Calculations on MgCdSe2 in Pmc21, no. 26 with r2SCAN and r2SCAN+rVV10 (remark: signs depend on the cell's orientation) yield a lattice contribution to the linear electro-optic coefficient r33 of 0.23 pm/V, a lattice contribution to the linear electro-optic coefficient r23 of -0.21 pm/V, a lattice contribution to the linear electro-optic coefficient r51 of -0.27 pm/V, a lattice contribution to the linear electro-optic coefficient r42 of -0.07 pm/V and a lattice contribution to the linear electro-optic coefficient r13 of -0.11 pm/V.